chalcopyrite MgSiP2 (I-42d) by RPBE => theoretical Eg^dir 1.51 eV; vs experiment: band gap = 2.03 eV (chalcopyrite, 298 K, pseudodirect, E perpendicular to c, photoconductivity)
TiVMo2 (F-43m) by DFT (r2SCAN) => 3d-projected local density of states at the Fermi level per eV per titanium atom 0.92, 3d-projected local density of states at the Fermi level per eV per vanadium atom 1.01, 4d-projected local density of states at the Fermi level per eV per molybdenum atom 0.51
WPt6Ni (P4/mmm), Au substituting for Pt (next to 8 Pt and 4 W), 1 in 24 by PBEsol+DMFT => largest screened d-shell local moment in the paramagnetic phase 0.783 Bohr magnetons, largest unscreened (instantaneous) d-shell local moment 1.045 Bohr magnetons
Cs3IrCl7 (P4/mbm, No. 127) by r2SCAN+rVV10 => theoretical bandgap 0.33 eV
Au2Bi (I4/mmm, No. 139) by DFT (r2SCAN) => density of states at the Fermi energy including spin-orbit interaction 0.38 per eV per atom
langasite-type Ba3Zn3(TeO6)(PO4)2 by DFT (r2SCAN) => electron DOS mass mde 0.53 mₑ, effective density of states for electrons at room temperature 9.6e+18 cm⁻³, energy separation to the next conduction band 1.80 eV, mh 4.4 mₑ, effective hole mass for density of states calculations 6.7 mₑ, hole effective density of states (Nv) at room temperature 4.3e+20 cm⁻³
BaS4O13 (C2/c, No. 15) by DFT (r2SCAN) => E_f -1.61 eV per atom
interface between Cu(111) and CaMoO4(112) by r2SCAN+rVV10 => interfacial distance 1.39 Å